We ran r2SCAN meta-GGA on F8 Lu1 Sr1 Y1 in C2/m and found that its conventional cell volume (44 atoms) is 569.8 Å³.
We ran DFT-LDA on Al2 Ge1 N4 Zn1 in I-42m and found that its unit cell volume (Z = 2) is 170.1 Å³.
When HfN in P63/mmc is calculated with DFT (PBEsol), the unit cell volume (4 atoms) is 45.34 Å³.
When η′-Cu6Sn5 is calculated with r²SCAN+D4, the conventional cell volume is 766.5 Å³ and the number of formula units Z is 4.
When As1 Rh1 Se1 in P213 is calculated with r²SCAN+rVV10, the cell volume V is 210.5 Å³ and the number of atoms in the cell is 12.
When TeSeO4 in Ima2 is calculated with r2SCAN meta-GGA, the conventional cell volume is 377.8 Å³ and the number of atoms in the cell is 24.
When YZn2Ge2 in Cmcm is calculated with r²SCAN+SOC, the volume of the unit cell is 367.3 Å³ and the number of formula units Z is 4.
We ran r²SCAN+D3(BJ)-ATM on Sc2 Se1 Si1 in R-3m and found that its unit-cell volume (hexagonal axes) is 244.2 Å³ and its number of formula units Z is 3.
When Ba1 O6 Sn1 Sr1 Zr1 in F-43m is calculated with DFT (PBEsol), the unit-cell volume is 561.2 Å³ and the number of formula units Z is 4.
We ran DFT (PBE) on LuN in Fm-3m and found that its cell volume V (Z = 4) is 108.7 Å³.
When Au2 Ca1 Mg4 in P42/mnm is calculated with r2SCAN meta-GGA, the cell volume is 306.9 Å³ and the number of formula units Z is 2.
When β-silver(I) iodide in P63mc is calculated with GFN1-xTB (tight binding), the conventional cell volume is 143.9 Å³ and the number of formula units Z is 2.